formula, symmetry, functional, remark, ΔHf [eV atom⁻¹]
CaZn7O12, Im-3, r²SCAN, doubtful: it includes the strain energy of another functional's geometry, -1.13
Ce3TiO7, Cmcm, r2SCAN+U, -, -3.70
AgMgAlTe3, Cm, r2SCAN+rVV10, -, -0.58
La3Pt2Ge4, C2/m, r²SCAN, -, -1.03
K2Tm(CO3)(PO4), P21/m, r²SCAN, -, -2.59
Mo2WGa3O12, C2/m, r²SCAN, -, -2.15
C2H6N4O4PRb, Fdd2, r2SCAN+rVV10, -, -1.00
ordered Sn0.5Ge0.5SSe0.5Te0.5, P1, TM, doubtful: it includes the strain energy of another functional's geometry, -0.27